| formula | space group | system | method | remark | highest Γ-point phonon frequency [cm⁻¹] |
|---|---|---|---|---|---|
| In4AlSb5 | I-4m2 | +1.5% shear strain between [110] and [001] | PET-OMat-S+D3(BJ) (machine-learned potential) | without LO-TO splitting | 303 |